| crystal | space group | theory | result |
|---|---|---|---|
| C9H5N | P-1 | HSE06+BSE | binding energy E<sub>b</sub> of the lowest-energy direct exciton 1.762 eV; first bright exciton energy E<sub>X</sub> 2.583 eV |
| FrTlCl<sub>2</sub> | R-3m | r²SCAN + spin-orbit coupling | electronic band gap at the r2SCAN+SOC level 3.46 eV |